Calculated properties

We ran r²SCAN on CoZn (Pm-3m) and found that its shear modulus is 67.5 GPa and its E-modulus is 170 GPa.